Q: What does DFT-r2SCAN give for Hg₅SSe₂Te₂ (Imm2)?
A: The volume of the conventional unit cell is 624.3 Å³ and the number of formula units Z is 2.

Q: What does r2SCAN+U give for FeSbO₃ (Cmc2₁)?
A: The volume of the conventional unit cell is 274.2 Å³, the number of formula units Z is 4 and the volume per atom is 13.71 Å³.

Task: estimate the SevenNet-l3i5 (machine-learned potential) result for GaIr₃Gd₂ (R3̄m).
Answer: volume of the conventional unit cell (hexagonal axes) 330.9 Å³, number of atoms in the cell 18 and volume per atom 18.38 Å³

Task: estimate the PET-OMAD-S (machine-learned potential) result for Cd2HgSeTe2 (P3m1).
Answer: volume of the conventional unit cell (6 atoms) 193.8 Å³

Q: What does DFT-HSE06 give for CdBaCs₂As₂ (P4̄m2)?
A: The volume of the conventional unit cell is 230.4 Å³, the number of formula units Z is 1 and the volume per atom is 38.40 Å³.

Task: estimate the r2SCAN+D3(BJ)-ATM result for ordered Cd₀.₅Zn₀.₅Te (P4̄m2).
Answer: volume of the conventional unit cell (4 atoms) 125.3 Å³

Task: estimate the DFT-r2SCAN result for Am₂O₂CN₂ (P3̄m1).
Answer: volume of the conventional unit cell (Z = 1) 106.3 Å³

Task: estimate the r2SCAN+U result for Cr₂O₃F (P1).
Answer: volume of the conventional unit cell (Z = 3) 178.6 Å³

Q: What does r2SCAN+D3(BJ) give for Sn₃Hf₂S₂Se₈ (P3m1)?
A: The volume of the conventional unit cell (15 atoms) is 378.1 Å³.

Task: estimate the AM05 result for Ga₂SrBa₂ (P3̄m1).
Answer: volume of the conventional unit cell (5 atoms) 184.8 Å³

Q: What does r2SCAN+rVV10 give for LaGaB2O6 (R3)?
A: The volume of the conventional unit cell (hexagonal axes) is 342.5 Å³ and the number of atoms in the cell is 30.

Q: What does MACE-MPA-0 (machine-learned potential) give for SnInCu₆ (P4/mmm)?
A: The volume of the conventional unit cell (Z = 1) is 115.3 Å³ and the volume per atom is 14.42 Å³.

Q: What does DFT-PBEsol give for SnPbSeTe (R3m)?
A: The volume of the conventional unit cell (hexagonal axes, 12 atoms) is 356.2 Å³.

Task: estimate the MACE-MPA-0 (machine-learned potential) result for Au₃Nb (P4/nmm).
Answer: volume of the conventional unit cell (8 atoms) 145.7 Å³ and volume per atom 18.21 Å³

Task: estimate the BEEF-vdW result for rock-salt AgCl (Fm3̄m).
Answer: volume of the conventional unit cell 185.4 Å³ and number of formula units Z 4

Q: What does vdW-DF-cx give for Ni₇Co₂Fe₂Ti (P4̄m2)?
A: The volume of the conventional unit cell (12 atoms) is 130.4 Å³.

Task: estimate the PET-OMat-S (machine-learned potential) result for TaNbCo6 (P-6m2).
Answer: volume of the conventional unit cell (8 atoms) 96.30 Å³

Q: What does MACE-MPA-0 (machine-learned potential) give for AlCoFe₂ (P4/mmm) (remark: doubtful: it relaxed to a cell whose proportions differ from the given one's by over 8%)?
A: The volume of the conventional unit cell is 47.65 Å³ and the number of formula units Z is 1.

Task: estimate the r2SCAN+rVV10 result for Cu₂AuAgSr₂Si₄ (C222).
Answer: volume of the conventional unit cell 369.2 Å³ and number of atoms in the cell 20

Task: estimate the PBE+D3(BJ) result for Al₃P₂Sb (Imm2).
Answer: volume of the conventional unit cell (12 atoms) 276.5 Å³

Task: estimate the PBE0+SOC result for Mg2CdHgZnS5 (Cm).
Answer: volume of the conventional unit cell 462.7 Å³ and number of atoms in the cell 20

Q: What does DFT-r2SCAN give for Ga₂Ag₂Ba (I4/mmm)?
A: The volume of the conventional unit cell is 234.3 Å³, the number of atoms in the cell is 10 and the volume per atom is 23.43 Å³.

Task: estimate the PET-MAD-S 1.6 (machine-learned potential) result for AlBP₂ (P4̄m2).
Answer: volume of the conventional unit cell 63.10 Å³ and number of atoms in the cell 4

Task: estimate the r2SCAN+rVV10 result for BaNi2Si (Pmmn).
Answer: volume of the conventional unit cell 155.7 Å³ and number of atoms in the cell 8